{"compound": "orthorhombic lithium borofluoride (LiBF4)", "space_group": "Cmcm", "method": "a learned potential, harmonic, on a structure that the potential relaxed and DFT didn't", "ratio of the lowest phonon gap's upper edge to its lower (1 if there is no gap) by a learned potential": 1.38, "zero-point energy by a learned potential [meV per atom]": 84.5, "vibrational entropy at 298 K by a learned potential [J/(mol K)]": 112.2}
{"compound": "rhombohedral La2Si6O15", "space_group": "R-3c", "method": "a learned potential, harmonic, on a structure that the potential relaxed and DFT didn't", "ratio of the lowest phonon gap's upper edge to its lower (1 if there is no gap) by a learned potential": 1.02, "zero-point energy by a learned potential [meV per atom]": 95.0, "vibrational entropy at 298 K by a learned potential [J/(mol K)]": 363}
{"compound": "MgFeSiO4", "space_group": "Imma", "system": "element: Si", "method": "PET-OMat, harmonic (on a structure that the potential relaxed and DFT didn't)", "ratio of the lowest phonon gap's upper edge to its lower (1 if there is no gap) by a learned potential": 1.28, "zero-point energy by a learned potential [meV per atom]": 78.7, "vibrational entropy at 298 K by a learned potential [J/(mol K)]": 103.6, "harmonic heat capacity at 298 K by a learned potential [J/(mol K)]": 123.9, "mean frequency of Si's vibrations by a learned potential [cm⁻¹]": 539, "root-mean-square displacement of Si along one axis at 298 K by a learned potential [Å]": 0.057}
{"compound": "hexagonal CoHfGe", "space_group": "P-62m", "method": "a learned potential, harmonic, on a structure that the potential relaxed and DFT didn't", "ratio of the lowest phonon gap's upper edge to its lower (1 if there is no gap) by a learned potential": 1, "zero-point energy by a learned potential [meV per atom]": 32.2, "vibrational entropy at 298 K by a learned potential [J/(mol K)]": 98.7}